Simulation summary

At the DFT (r2SCAN) level, orthorhombic TaCr$_2$Si$_6$ (space group #21) shows a states at the Fermi level per eV per atom of its element (Ta 5d) of 0.19, a states at the Fermi level per eV per atom of its element (Cr 3d) of 0.43 and a states at the Fermi level per eV per atom of its element (Si 3p) of 0.024.

At the r²SCAN with HSE06 band edges level, Ti replacing Ta in rhombohedral Li$_7$TaO$_6$ (space group #146) shows a zero phonon line (electron capture at charge 0) of 4.28 eV, a relaxation energy (electron capture at charge 0) of 1.39 eV, a mean phonon energy (electron capture at charge 0) of 68 meV, a lower bound on the Huang Rhys factor (electron capture at charge 0) of 20.3, a classical barrier to nonradiative capture (electron capture at charge 0) of 1.51 eV and an emission peak if radiative (electron capture at charge 0) of 2.89 eV.

At the DFT (r2SCAN) level, tetragonal Na$_2$HfReO$_6$ (space group #87) shows a sizes of spin moments (with spin-orbit coupling, Re) of 0.07 μB and a net spin moment (with spin-orbit coupling) of 0.17 μB per formula unit.

At the r²SCAN+U level, trigonal TlCdUCl$_6$ (space group #163) shows an energy above hull of 53 meV/atom and a density of 4.31 g/cm³.

At the mTASK level, rhombohedral ScSiSe$_3$ (space group #148) shows a calculated band gap of 2.20 eV.

According to DFT (r2SCAN), orthorhombic CoSnS (space group #31) has a plasma frequency of 3.03 eV, a rms Fermi velocity of 3.81 ×10⁵ m/s, a resistivity times mean free path of 21.5 ×10⁻¹⁶ Ω m², a lowest plasma frequency of 1.91 eV, a highest plasma frequency of 4.41 eV and a resistivity times mean free path along best axis of 11.6 ×10⁻¹⁶ Ω m².

According to hybrid DFT (HSE06), a neutral S-on-C antisite (next to 6 Zr) in HfZrCS (space group P-3m1) (32-atom cell, from the pure elements) (remark: doubtful: it includes the strain energy of another functional's geometry) has a formation energy of 0.33 eV.

At the optPBE-vdW level, LaYPtRh (space group Amm2) shows a volume of 23.5 Å³ per atom.

At the DFT (r2SCAN) level, orthorhombic SrFe$_4$Sn$_6$ (space group #42) shows a states at the Fermi level per eV per atom of its element (Sr 4d) of 0.23, a states at the Fermi level per eV per atom of its element (Fe 3d) of 0.46, a states at the Fermi level per eV per atom of its element (Sn 5s) of 0.058 and a states at the Fermi level per eV per atom of its element (Sn 5p) of 0.29.

At the r²SCAN+U level, monoclinic La$_2$ScVO$_6$ (space group #14) shows an energy above hull of 5 meV/atom and a density of 6.12 g/cm³.

According to DFT (r2SCAN), orthorhombic SrMg$_4$Zn (space group #51) has an absorption of a small sphere in water (400 to 700 nm) of 13 μm²/μm³ and an absorption of a small sphere in water (700 to 1350 nm) of 3.5 μm²/μm³.

At the hybrid DFT (HSE06) level, tetragonal Sr$_2$Mg$_5$Si$_3$ (space group #99) shows a calculated band gap of 0.00 eV.

At the DFT (r2SCAN) level, CuGe2SiAs4 (space group Fmm2) shows an interband ε2 (0.5 eV) of 5.3, an interband ε2 (0.75 eV) of 3.4, an interband ε2 (1 eV) of 5.7, an interband ε2 (1.25 eV) of 7.6, an interband ε2 (1.5 eV) of 7.3 and an interband ε2 (2 eV) of 9.8.

At the r²SCAN+rVV10 level, Pmn2$_1$ Cu$_2$MgSiSe$_4$(010) grown on P6$_3$mc ZnS(10$\bar{1}$0) [4H polytype] shows a work of separation of 0.510 J/m², a shortest distance across of 2.27 Å and an interface dipole of -0.238 eV.

At the r²SCAN+U level, Mn$_3$B$_7$O$_{13}$F boracite shows a bulk over shear modulus of 1.66, a longitudinal sound speed of 8.62 km/s, a transverse sound speed of 4.98 km/s, a mean sound speed of 5.53 km/s, a Debye temperature of 776 K and a minimum lattice thermal conductivity of 2.3 W/(m K).

At the r²SCAN shifted to the HSE06 gap level, gahnite (zinc aluminate) shows an onset of direct absorption at 10 per μm of 6.66 eV, a direct absorption at 589 nm of 0.00 per μm and an efficiency of an ideal solar cell 0.5 μm thick by direct absorption of 0.0 %.

According to DFT (r2SCAN), orthorhombic Ta$_2$NbSi$_6$ (space group #21) has an electrons per atom (filled shells, Ta 5d) of 4.4, a band centre from the Fermi level (filled shells, Ta 5d) of -3.10 eV, an electrons per atom (filled shells, Nb 4d) of 4.6, a band centre from the Fermi level (filled shells, Nb 4d) of -3.03 eV, an electrons per atom (filled shells, Si 3p) of 2.7 and a band centre from the Fermi level (filled shells, Si 3p) of -4.49 eV.

According to DFT (r2SCAN), orthorhombic PmCu (space group #63) has a bulk modulus of 62 GPa.

According to DFT (r2SCAN), orthorhombic CaTi$_5$O$_{11}$ (space group #62) has a field gradient Vzz (Ca) of -2.31 ×10²¹ V/m², a field gradient's asymmetry (Ca) of 0.27, a quadrupole coupling size (Ca) of 2.27 MHz and a highest NQR line (Ca) of 0.484 MHz.

At the DFT (r2SCAN) level, SrNi2In (space group R-3m) shows a formation energy of -0.20 eV per atom.

At the DFT (r2SCAN) level, tetragonal LaGaGe$_2$ (space group #123) shows a quadrupole coupling size (Ga) of 22.0 MHz, a highest NQR line (Ga) of 11.0 MHz, a field gradient Vzz (Ge) of 12.4 ×10²¹ V/m², a field gradient's asymmetry (Ge) of 0.55, a quadrupole coupling size (Ge) of 58.7 MHz and a highest NQR line (Ge) of 9.55 MHz.

According to r²SCAN+rVV10, BaSr2LaSe4 (space group P2/m) has a quadrupole coupling size (La) of 7.71 MHz and a highest NQR line (La) of 1.61 MHz.

At the DFT (r2SCAN) level, hexagonal LaMgAl (space group #186) shows a field gradient Vzz (La) of -4.97 ×10²¹ V/m², a field gradient's asymmetry (La) of 0.00, a quadrupole coupling size (La) of 24.8 MHz, a highest NQR line (La) of 5.31 MHz, a field gradient Vzz (Mg) of 1.65 ×10²¹ V/m² and a field gradient's asymmetry (Mg) of 0.00.

At the DFT (r2SCAN) level, monoclinic SrRh$_2$Ge$_4$ (space group #6) shows a formation energy of -0.58 eV per atom.

According to DFT (r2SCAN), rhombohedral In$_2$Ga$_3$As$_2$Sb$_3$ (space group #160) (biaxially strained by +0.5% in the (10$\bar{1}$0) plane) has a lowest optical phonon at the zone centre (negative if imaginary) of 30.65 cm⁻¹.

According to PET-MAD-S 1.6 (machine-learned potential), hexagonal Ta$_3$S$_4$ (space group #176) has a shear modulus (Hill average) of 64.74 GPa, a Young's modulus (Hill average) of 159.4 GPa, an elastic constant C11 of 166.5 GPa, an elastic constant C12 of 52.40 GPa, an elastic constant C13 of 62.18 GPa and an elastic constant C33 of 211.2 GPa.

At the mBEEF level, FeMoB2 (space group Amm2) shows a formation energy of -0.31 eV per atom.

According to DFT (r2SCAN), SrScO(BO3) (space group Pnma) has a rms displacement along one axis at 298 K (Sr) of 0.078 Å, a rms displacement along one axis at 298 K (Sc) of 0.073 Å, a rms displacement along one axis at 298 K (B) of 0.074 Å and a rms displacement along one axis at 298 K (O) of 0.086 Å.

According to r²SCAN with HSE06 band edges, antisite Zn on the Al sublattice in tetragonal CuZn$_2$AlSe$_4$ (space group #121) has a transition level above valence band (0/-1) of 0.11 eV and a transition level below conduction band (0/-1) of 2.13 eV.

At the hybrid DFT (HSE06) level, monoclinic CeTiO$_4$ (space group #13) shows a calculated band gap of 3.27 eV.

At the r²SCAN+U level, CaMg6MnO8 (space group P4/mmm) shows a quadrupole coupling size (Mn) of 13.4 MHz and a highest NQR line (Mn) of 4.02 MHz.

At the DFT (r2SCAN) level, monoclinic TiNi$_4$Ir (space group #12) shows a mean spins with what they induce (Ir) of 0.19 μB.